DFT results

With DFT (r2SCAN), we obtain for Sc5Ge2Bi2 (Cmce) a volume of the unit cell of 820.8 Å³, a number of formula units Z of 4 and a volume per atom of 22.80 Å³.
With r²SCAN+rVV10, we obtain for KGaGe4Se10 (I-4) a volume of the unit cell of 1121 Å³, a number of atoms in the cell of 32 and a volume per atom of 35.03 Å³.
With DFT (r2SCAN), we obtain for Re2MgBa3N6 (P-3m1) a volume of the unit cell (Z = 1) of 231.0 Å³.
Calculations on Ni3PdFeCo3 (P4mm) with DFT (PBEsol) yield a volume of the unit cell of 88.97 Å³ and a number of atoms in the cell of 8.